Calculated properties

We ran DFT (PBEsol) on YCu4As2 (P42/mnm) and found that its volume of the conventional unit cell is 210.0 Å³ and its number of formula units Z is 2. When RbPb2Br5 (I4/mcm) is calculated with r2SCAN+rVV10, the volume of the conventional unit cell is 1015 Å³ and the number of atoms in the cell is 32. We ran DFT (PBEsol) on Ag2HgSnTe4 (I-42m) and found that its volume of the conventional unit cell is 525.9 Å³ and its number of formula units Z is 2. We ran GFN1-xTB (tight binding) on In3P2As (C222) and found that its volume of the conventional unit cell is 648.7 Å³ and its number of formula units Z is 4. When Cd2HgSTe2 (P3m1) is calculated with DFT (PBEsol), the volume of the conventional unit cell is 185.3 Å³ and the number of formula units Z is 1. When HfTaN3 (R3c) is calculated with DFT (r2SCAN), the volume of the conventional unit cell (hexagonal axes) is 360.6 Å³ and the number of formula units Z is 6. When FeGa2Si (P63/mmc) is calculated with r2SCAN+rVV10+SOC, the volume of the conventional unit cell (8 atoms) is 106.7 Å³. We ran hybrid DFT (HSE06) on Ba3SrCa2F6 (C2/m) and found that its volume of the conventional unit cell (24 atoms) is 653.3 Å³. We ran DFT (r2SCAN) on LiNbRhTl (F-43m) and found that its volume of the conventional unit cell is 257.9 Å³, its number of atoms in the cell is 16 and its volume per atom is 16.12 Å³. We ran DFT (r2SCAN) on NiSi2 (Pnnm) and found that its volume of the conventional unit cell is 80.76 Å³ and its number of atoms in the cell is 6. When MoSeTe (Pm) is calculated with DFT (LDA), the volume of the conventional unit cell (Z = 4) is 271.5 Å³ and the volume per atom is 22.63 Å³. When YSc2InN4 (I-4m2) is calculated with PET-OMAD-S (machine-learned potential), the volume of the conventional unit cell (Z = 2) is 197.4 Å³. When Mg2Ga2Te2S3 (P-3m1) is calculated with r2SCAN+rVV10, the volume of the conventional unit cell is 215.1 Å³ and the number of formula units Z is 1. When Au4OS (P-43m) is calculated with DFT (PBEsol) (remark: doubtful), the volume of the conventional unit cell (Z = 1) is 120.5 Å³ and the volume per atom is 20.09 Å³. When Sr4N2FBr (R-3m) is calculated with DFT (r2SCAN), the volume of the conventional unit cell (hexagonal axes) is 519.8 Å³ and the number of formula units Z is 3. We ran r2SCAN+D4 on Pb4V2O4(Se2O5)(SeO3)4 (Fdd2) and found that its volume of the conventional unit cell is 3934 Å³, its number of atoms in the cell is 264 and its volume per atom is 14.90 Å³. We ran LAK on Na2Be4(B2O5)(BO3)2 (P1) and found that its volume of the conventional unit cell (168 atoms) is 1609 Å³ and its volume per atom is 9.580 Å³. We ran DFT (r2SCAN) on Ti8C2N (C2/m) and found that its volume of the conventional unit cell (Z = 2) is 305.1 Å³ and its volume per atom is 13.87 Å³. When In2CrS4 (I41/amd) is calculated with DFT (r2SCAN), the volume of the conventional unit cell (28 atoms) is 606.8 Å³. We ran DFT (PBEsol) on NbMoN2 (P-6m2) and found that its volume of the conventional unit cell (8 atoms) is 81.45 Å³. We ran PET-OMAD-S (machine-learned potential) on Sn2Ge3Se2Te3 (Imm2) and found that its volume of the conventional unit cell is 527.4 Å³ and its number of formula units Z is 2. When Er3Fe4Ge4 (Immm) is calculated with DFT (r2SCAN), the volume of the conventional unit cell is 379.7 Å³ and the number of atoms in the cell is 22. We ran DFT (PBEsol) on beta-MoGe2 (I4/mmm) and found that its volume of the conventional unit cell (Z = 2) is 88.99 Å³. We ran mBEEF on K2Rb2SeTe (R3m) and found that its volume of the conventional unit cell (hexagonal axes) is 815.6 Å³ and its number of formula units Z is 3. When YGaCO (R-3m) is calculated with MACE-MPA-0 (machine-learned potential), the volume of the conventional unit cell (hexagonal axes) is 327.6 Å³ and the number of atoms in the cell is 24. We ran DFT (r2SCAN) on SiO2 (Fdd2) and found that its volume of the conventional unit cell is 627.8 Å³ and its number of formula units Z is 16. We ran MACE-MPA-0 (machine-learned potential) on Ta5Co11 (P4mm) and found that its volume of the conventional unit cell (16 atoms) is 204.3 Å³. We ran DFT (r2SCAN) on W4Mn5Cr3Ge2Si2 (Fmm2) and found that its volume of the conventional unit cell is 800.2 Å³ and its number of atoms in the cell is 64. We ran DFT (LDA) on LiRbNa2S2 (P4mm) and found that its volume of the conventional unit cell is 139.4 Å³ and its number of atoms in the cell is 6. When CdInSbTe (R3m) is calculated with DFT (r2SCAN), the volume of the conventional unit cell (hexagonal axes) is 423.5 Å³ and the number of atoms in the cell is 12. We ran rVV10 on 2H-NbSe2 (P63/mmc) (remark: doubtful: a label or description may not fit the structure that was computed) and found that its volume of the conventional unit cell (Z = 2) is 138.2 Å³ and its volume per atom is 23.04 Å³. When AlIn5N6 (P31m) is calculated with DFT (PBE), the volume of the conventional unit cell (Z = 1) is 180.2 Å³.